Computed values

CsRbBr6 (I422) was studied in r²SCAN, where its density equals 3.64 g/cm³, its energy above competing phases equals 29 meV/atom and its cohesive energy equals 2.23 eV/atom.
Within r2SCAN+rVV10, HfOS (P6_3mc) is found to have a density of 7.36 g/cm³ and a cohesive energy of 6.83 eV/atom.
Within r²SCAN, SiO(SO4) (I2_12_12_1) is found to have a density of 1.97 g/cm³ and a cohesive energy of 5.04 eV/atom.
Within r2SCAN+rVV10, ThRuSe3 (Pnma) is found to have a density of 8.81 g/cm³ and a cohesive energy of 5.51 eV/atom.
Mn4Fe5Co (P4mm) was studied in r²SCAN, where its density equals 7.36 g/cm³ and its states at Fermi level equals 0.61 per eV per atom.
Sn16ICl8F55 (Pm) was studied in r2SCAN+rVV10, where its density equals 4.12 g/cm³, its energy above competing phases equals 22 meV/atom and its cohesive energy equals 3.89 eV/atom.
Within r²SCAN, LiLuSn2 (Cmcm) is found to have a density of 7.65 g/cm³, an energy above competing phases of 186 meV/atom, a cohesive energy of 3.45 eV/atom and a states at Fermi level of 0.31 per eV per atom.
Within r2SCAN+rVV10, Rb3Bi2Br9 (P1) is found to have a density of 4.59 g/cm³ and a cohesive energy of 2.85 eV/atom. Experiment gives Rb3Bi2Br9 (phase not stated) a density of 4.51 g/cm³ (single crystal).
Within r²SCAN, Ba2Mn2CuAlP4 (Pccm) is found to have a density of 4.75 g/cm³, an energy above competing phases of -8 meV/atom and a cohesive energy of 4.12 eV/atom.
CsFeO2 (Cc) was studied in r2SCAN+U+rVV10, where its density equals 5.04 g/cm³.
Within r²SCAN, CaMn2As2 (P-3m1) is found to have a density of 4.62 g/cm³ and a cohesive energy of 3.77 eV/atom.
RbPt2S3 (R-3m) was studied in r2SCAN+rVV10, where its density equals 6.66 g/cm³, its energy above competing phases equals -49 meV/atom and its cohesive energy equals 4.51 eV/atom.